Simulation summary

MgSbSeSI (space group C2/m) | DFT (LDA) | hole eff. mass (directional harmonic avg.): 0.707 m0 | energy relative to the composition-weighted average of MgSbSe2I and MgSbS2I in their C2/m forms: -3.332 meV atom⁻¹
CdPbNa2Cl6 (space group R3) | DFT-r2SCAN | hole eff. mass (directional harmonic avg.): 1.841 m0
Ba4TeSe3 (space group R-3m) | TASK | hole eff. mass (directional harmonic avg.): 0.848 m0
Li2NaF3 (space group I4/mmm) | DFT (LDA) | hole eff. mass (directional harmonic avg.): 1.800 m0
ThNa2BrCl5 (space group Cm) | HSE06+D3(BJ) (remark: doubtful) | hole eff. mass (directional harmonic avg.): 2.076 m0
BiMgKBr6 (space group P312) | DFT (LDA) | hole eff. mass (directional harmonic avg.): 3.142 m0 | Voigt–Reuss–Hill shear modulus: 6.56 GPa | Hill Young's modulus E_H: 17.66 GPa | single-crystal elastic constant C11: 37.03 GPa | single-crystal elastic constant C12: 22.21 GPa
CdKRbO2 (space group I4mm), +3% biaxial strain parallel to (001), zero out-of-plane strain | DFT (LDA) | hole eff. mass (directional harmonic avg.): 2.342 m0
LiSb3O4Br2 (space group Amm2) | DFT-r2SCAN | hole eff. mass (directional harmonic avg.): 0.893 m0
AuCl3 (space group P21/c), +2% biaxial strain in the (001) plane | rev-vdW-DF2 (remark: doubtful) | hole eff. mass (directional harmonic avg.): 2.379 m0
Al2IClBr4 (space group P1) | rVV10 (remark: doubtful: it relaxed to a cell whose proportions differ from the given one's by over 8%) | hole eff. mass (directional harmonic avg.): 1.127 m0 | Voigt–Reuss–Hill shear modulus: 9.83 GPa | Hill Young's modulus E_H: 25.27 GPa | Poisson's ratio (Hill): 0.285
Ga4In2Te3SSe2 (space group Cm) | rev-vdW-DF2 | hole eff. mass (directional harmonic avg.): 0.764 m0
PbAg2GeO4 (space group I222) | DFT-r2SCAN | hole eff. mass (directional harmonic avg.): 0.920 m0 | median optical transition energy: 5.515 eV
6H-ZnS, +3% [11-20] uniaxial strain, lateral dimensions fixed | DFT-r2SCAN | hole eff. mass (directional harmonic avg.): 0.447 m0 | total energy per atom referenced to zero strain: 6.665 meV atom⁻¹ | uniaxial tensile stress (negative in compression): 3.667 GPa; vs measured: unstrained ZnS (phase not stated): hole mass = 0.59 m_e
AlAsSiS (space group P3m1) | GAM | hole eff. mass (directional harmonic avg.): 0.511 m0
InScLuF7 (space group Amm2) | DFT-r2SCAN | hole eff. mass (directional harmonic avg.): 3.362 m0 | highest Gamma-point phonon wavenumber of the calculated cell: 530.7 cm-1
Hf2Cu4Se5S (space group Pm) | DFT-PBEsol (remark: doubtful: the gap is so narrow that the bands may be inverted) | hole eff. mass (directional harmonic avg.): 0.337 m0
LaCN2Cl (space group P21/m) | DFT (LDA) (remark: doubtful) | hole eff. mass (directional harmonic avg.): 0.854 m0
SnTi2Pb3O9 (space group Cm), -4.5% [001] uniaxial strain, lateral dimensions fixed | DFT-PBEsol | hole eff. mass (directional harmonic avg.): 0.526 m0 | total energy per atom referenced to zero strain: 23.04 meV atom⁻¹ | uniaxial tensile stress (negative in compression): -12.85 GPa
CsO3Cl (space group R3m) | SCAN | hole eff. mass (directional harmonic avg.): 3.081 m0
beta-Y2NCl3 (space group C2/m) | DFT-PBEsol | hole eff. mass (directional harmonic avg.): 2.410 m0
ScGe2SbSeS4 (space group Cm) | r2SCAN+rVV10 | hole eff. mass (directional harmonic avg.): 0.259 m0
BiLi2K (space group Pmmn) | PBEsol+D3 | hole eff. mass (directional harmonic avg.): 0.163 m0
wurtzite-derived ZnSiN2, sheared by +4.5% between the [001] and [100] axes | DFT-PBEsol | hole eff. mass (directional harmonic avg.): 1.220 m0 | total energy per atom referenced to zero strain: 6.149 meV atom⁻¹ | shear stress σ_s: 4.249 GPa
YAcRb2S4 (space group P2/m) | DFT-r2SCAN | hole eff. mass (directional harmonic avg.): 0.735 m0